{"formula": "Ag8Si", "sg": "I4/mmm", "xc": "PET-OMAD-S (machine-learned potential)", "conventional cell volume [Å³]": 294.5, "number of formula units Z": 2}
{"formula": "Au2 Bi1 Eu5", "sg": "I4/mcm", "xc": "PBE+U", "unit cell volume [Å³]": 1076, "number of atoms in the cell": 32, "volume per atom [Å³]": 33.64}
{"formula": "Al5 As4 Ga2 Sb3", "sg": "R3m", "xc": "N12", "unit cell volume (hexagonal axes) [Å³]": 1048, "number of formula units Z": 3, "volume per atom [Å³]": 24.95}
{"formula": "As1 Ba2 F2 Sb1 Zn2", "sg": "P4mm", "xc": "DFT-LDA", "unit cell volume [Å³]": 170.1, "number of atoms in the cell": 8}
{"formula": "O4 Si1 Sn1", "sg": "C222_1", "xc": "GGA-PBEsol", "conventional cell volume [Å³]": 389.8, "number of formula units Z": 4, "volume per atom [Å³]": 16.24}
{"formula": "Al1 In1 P2", "sg": "F-43m", "xc": "GFN1-xTB (tight binding)", "unit cell volume [Å³]": 1524, "number of formula units Z": 16}
{"formula": "Bi1 O4 Tl5", "sg": "P-1", "xc": "r²SCAN", "unit cell volume (Z = 2) [Å³]": 476.8}
{"formula": "B1 In1 Ta3", "sg": "Pm-3m", "xc": "PET-MAD-S 1.6 (machine-learned potential)", "cell volume [Å³]": 83.15, "number of atoms in the cell": 5}
{"formula": "Mg2NiZnGe2", "sg": "P-4m2", "xc": "GGA-PBEsol", "conventional cell volume [Å³]": 97.56, "number of atoms in the cell": 6, "volume per atom [Å³]": 16.26}
{"formula": "As1 P1 Si1 Zn1", "sg": "I2_12_12_1", "xc": "DFT-LDA", "unit cell volume [Å³]": 312.6, "number of formula units Z": 4, "volume per atom [Å³]": 19.54}
{"formula": "B2 Co13 Pd4", "sg": "Cmmm", "xc": "r²SCAN", "unit cell volume [Å³]": 436.2, "number of atoms in the cell": 38}
{"formula": "Y1 Zn2", "sg": "Imma", "xc": "GGA-PBEsol", "unit cell volume (12 atoms) [Å³]": 229.2, "volume per atom [Å³]": 19.10}
{"formula": "Ca4 Ge3 Sn1 Sr4", "sg": "Pm", "xc": "GGA-PBEsol", "volume of the conventional unit cell [Å³]": 370.0, "number of atoms in the cell": 12}
{"formula": "Cs1 Li2 Rb1 Se2", "sg": "P4mm", "xc": "DFT-LDA", "volume of the unit cell [Å³]": 154.9, "number of formula units Z": 1}
{"formula": "N2 S2 Sr5", "sg": "C2/m", "xc": "r²SCAN", "conventional cell volume (18 atoms) [Å³]": 453.3}
{"formula": "FeCl2", "sg": "P21/c", "xc": "r2SCAN+rVV10", "unit cell volume [Å³]": 126.1, "number of atoms in the cell": 6}
{"formula": "Ca2 O4 Si1", "sg": "Fddd", "xc": "r2SCAN+D4", "cell volume (56 atoms) [Å³]": 727.5}
{"formula": "Sn2Sb2Se5", "sg": "P-3m1", "xc": "r²SCAN", "volume of the unit cell [Å³]": 250.9, "number of formula units Z": 1}
{"formula": "In2CO", "sg": "P-6m2", "xc": "MACE-MPA-0 (machine-learned potential)", "unit cell volume (4 atoms) [Å³]": 62.76, "volume per atom [Å³]": 15.69}
{"formula": "CaAuBi", "sg": "P63/mmc", "xc": "AM05", "cell volume (Z = 2) [Å³]": 159.3}
{"formula": "As1 Cs2 F6 Rb1", "sg": "Fm-3m", "xc": "HSE", "cell volume V (40 atoms) [Å³]": 859.8}
{"formula": "Al6 Li5 Ni5 Ti4", "sg": "R3m", "xc": "GGA-PBE", "volume of the unit cell (hexagonal axes) [Å³]": 784.8, "number of atoms in the cell": 60, "volume per atom [Å³]": 13.08}
{"formula": "Ag8In", "sg": "I4/mmm", "xc": "r²SCAN", "unit cell volume [Å³]": 319.5, "number of formula units Z": 2}
{"formula": "elpasolite Cs2NaYbF6", "xc": "mBEEF", "conventional cell volume (Z = 4) [Å³]": 737.8}